Ag3PdF6 (P21/c, no. 14) by r2SCAN -> maximum local magnetic moment 0.63 μB, volume magnetization μ0M 0.08 T, energy advantage of parallel spin alignment over the best alternative arrangement 2 meV per magnetic atom
Ba2LaPt (P4/nmm) by r2SCAN -> maximum local magnetic moment 0.07 μB, volume magnetization μ0M 0.01 T, modulus of the electron spin polarization P(EF) 15 %, energy advantage of parallel spin alignment over the best alternative arrangement 29 meV per magnetic atom
Cr4Co7Ga3 (R-3m) by r2SCAN (remark: the magnetic order is undecided) -> maximum local magnetic moment 1.78 μB, volume magnetization μ0M 0.89 T, modulus of the electron spin polarization P(EF) 80 %, energy advantage of parallel spin alignment over the best alternative arrangement 0.0 meV per magnetic atom
Ga2RuO6 (Pna21, no. 33) by HSE06 -> maximum local magnetic moment 0.81 μB, volume magnetization μ0M 0.00 T, energy advantage of parallel spin alignment over the best alternative arrangement -4 meV per magnetic atom
4Ha-NbSe2 by r2SCAN+rVV10 (remark: the magnetic order is undecided) -> maximum local magnetic moment 0.55 μB, volume magnetization μ0M 0.15 T, modulus of the electron spin polarization P(EF) 64 %, energy advantage of parallel spin alignment over the best alternative arrangement 2 meV per magnetic atom
TiMo6Se2S6 (R-3) by r2SCAN -> maximum local magnetic moment 1.25 μB, volume magnetization μ0M 0.00 T, modulus of the electron spin polarization P(EF) 0.00 %, energy advantage of parallel spin alignment over the best alternative arrangement -15 meV per magnetic atom
FeGaGe2 (P-3m1, no. 164) by r2SCAN (remark: the magnetic order is undecided) -> maximum local magnetic moment 2.66 μB, volume magnetization μ0M 0.36 T, modulus of the electron spin polarization P(EF) 27 %, energy advantage of parallel spin alignment over the best alternative arrangement 2 meV per magnetic atom
Cr3GaC2 (P63/mmc, no. 194) by r2SCAN -> maximum local magnetic moment 1.85 μB, volume magnetization μ0M 0.41 T, modulus of the electron spin polarization P(EF) 13 %, energy advantage of parallel spin alignment over the best alternative arrangement -36 meV per magnetic atom
In3VO6 (R-3, no. 148) by r2SCAN+U (remark: the magnetic order is undecided) -> maximum local magnetic moment 1.57 μB, volume magnetization μ0M 0.19 T, energy advantage of parallel spin alignment over the best alternative arrangement 0.4 meV per magnetic atom
Ba3ZnO (Pnma, no. 62) by r2SCAN -> maximum local magnetic moment 0.23 μB, volume magnetization μ0M 0.00 T, modulus of the electron spin polarization P(EF) 0.00 %, energy advantage of parallel spin alignment over the best alternative arrangement -38 meV per magnetic atom
Ta2Fe3Ga (P63/mmc, no. 194) by r2SCAN -> maximum local magnetic moment 2.24 μB, volume magnetization μ0M 0.00 T, modulus of the electron spin polarization P(EF) 0.00 %, energy advantage of parallel spin alignment over the best alternative arrangement -21 meV per magnetic atom
Y7TiGeW7O32 (P1, no. 1) by r2SCAN+U (remark: the magnetic order is undecided) -> maximum local magnetic moment 0.42 μB, volume magnetization μ0M 0.02 T
NaCa2GdFe4Ti8O24 (Pmm2) by r2SCAN+U (remark: the magnetic order is undecided) -> maximum local magnetic moment 6.88 μB, volume magnetization μ0M 0.63 T, energy advantage of parallel spin alignment over the best alternative arrangement 0.0 meV per magnetic atom
BaLaV2O6 (P2) by r2SCAN+U -> maximum local magnetic moment 1.38 μB, volume magnetization μ0M 0.00 T, energy advantage of parallel spin alignment over the best alternative arrangement -16 meV per magnetic atom
SrMn3HfN5 (Cmcm) by r2SCAN -> maximum local magnetic moment 3.47 μB, volume magnetization μ0M 0.00 T, modulus of the electron spin polarization P(EF) 0.00 %, energy advantage of parallel spin alignment over the best alternative arrangement -93 meV per magnetic atom
NiFe2O4 (I212121) by r2SCAN+U -> maximum local magnetic moment 3.97 μB, volume magnetization μ0M 0.32 T, energy advantage of parallel spin alignment over the best alternative arrangement -185 meV per magnetic atom; vs observed: NiFe2O4 (inverse spinel, Fd-3m): ordered moment 4.73 μB (for Fe, octahedral B site, neutron diffraction); NiFe2O4 (spinel, Fd-3m): saturation magnetisation 0.339 T (290 K)
L10 FeNi (P4/mmm, no. 123) by r2SCAN -> maximum local magnetic moment 2.95 μB, volume magnetization μ0M 1.84 T, modulus of the electron spin polarization P(EF) 55 %, energy advantage of parallel spin alignment over the best alternative arrangement 136 meV per magnetic atom; vs observed: Fe0.5Ni0.5 (alloy, Fm-3m): ordered moment 2.6 μB (for Fe, neutron diffraction and magnetometry); FeNi (Fm-3m): saturation magnetisation 1.6 T (300 K, saturation flux density, quasi-static)
Cu2TcI6 (P21/c) by r2SCAN -> maximum local magnetic moment 2.18 μB, volume magnetization μ0M 0.00 T, energy advantage of parallel spin alignment over the best alternative arrangement -30.9 meV per magnetic atom
GdCoGe2 (Cmcm, no. 63) by r2SCAN -> maximum local magnetic moment 7.07 μB, volume magnetization μ0M 0.00 T, modulus of the electron spin polarization P(EF) 0.00 %, energy advantage of parallel spin alignment over the best alternative arrangement -9 meV per magnetic atom
HgMn4Te4 (P4/nmm, no. 129) by r2SCAN+rVV10 -> maximum local magnetic moment 4.18 μB, volume magnetization μ0M 0.00 T, energy advantage of parallel spin alignment over the best alternative arrangement -349 meV per magnetic atom
PbNiF6 (R-3, no. 148) by r2SCAN+U -> maximum local magnetic moment 1.75 μB, volume magnetization μ0M 0.00 T, energy advantage of parallel spin alignment over the best alternative arrangement -3 meV per magnetic atom
ThFe4Co (P-6m2, no. 187) by r2SCAN -> maximum local magnetic moment 2.73 μB, volume magnetization μ0M 1.39 T, modulus of the electron spin polarization P(EF) 56 %, energy advantage of parallel spin alignment over the best alternative arrangement 90 meV per magnetic atom
Ag18CuN6Se5O18 (P3, no. 143) by r2SCAN (remark: the magnetic order is undecided) -> maximum local magnetic moment 0.86 μB, volume magnetization μ0M 0.08 T, energy advantage of parallel spin alignment over the best alternative arrangement 2 meV per magnetic atom
Ni2InGaO5 (P21/m) by r2SCAN+U -> maximum local magnetic moment 1.67 μB, volume magnetization μ0M 0.00 T, energy advantage of parallel spin alignment over the best alternative arrangement -90 meV per magnetic atom
HfFe4P2 (P42/mnm) by r2SCAN -> maximum local magnetic moment 2.42 μB, volume magnetization μ0M 1.21 T, modulus of the electron spin polarization P(EF) 44 %, energy advantage of parallel spin alignment over the best alternative arrangement 40 meV per magnetic atom
CrOF (Pmmn, no. 59) by r2SCAN+U+rVV10 -> maximum local magnetic moment 2.45 μB, volume magnetization μ0M 0.00 T, energy advantage of parallel spin alignment over the best alternative arrangement -1 meV per magnetic atom
NiF3 (R-3, no. 148) by r2SCAN+U -> maximum local magnetic moment 1.68 μB, volume magnetization μ0M 0.27 T, energy advantage of parallel spin alignment over the best alternative arrangement 10 meV per magnetic atom
Hf10MnSb5 (I422, no. 97) by r2SCAN -> maximum local magnetic moment 3.35 μB, volume magnetization μ0M 0.00 T, modulus of the electron spin polarization P(EF) 0.00 %, energy advantage of parallel spin alignment over the best alternative arrangement -40 meV per magnetic atom
NaEuNb2O6 (Fm-3m, no. 225) by r2SCAN (remark: the magnetic order is undecided) -> maximum local magnetic moment 6.77 μB, volume magnetization μ0M 0.63 T, modulus of the electron spin polarization P(EF) 19 %, energy advantage of parallel spin alignment over the best alternative arrangement 1 meV per magnetic atom
CaY (R-3m) by r2SCAN (remark: the magnetic order is undecided) -> maximum local magnetic moment 0.35 μB, volume magnetization μ0M 0.10 T, modulus of the electron spin polarization P(EF) 10 %, energy advantage of parallel spin alignment over the best alternative arrangement 0.0 meV per magnetic atom
Fe2AlSi (Fm-3m, no. 225) by r2SCAN (remark: the magnetic order is undecided) -> maximum local magnetic moment 0.20 μB, volume magnetization μ0M 0.10 T, modulus of the electron spin polarization P(EF) 54 %, energy advantage of parallel spin alignment over the best alternative arrangement 3 meV per magnetic atom
RaMn2O(AsO4)2 (C2) by r2SCAN+U (remark: the magnetic order is undecided) -> maximum local magnetic moment 3.23 μB, volume magnetization μ0M 0.45 T, energy advantage of parallel spin alignment over the best alternative arrangement 0.0 meV per magnetic atom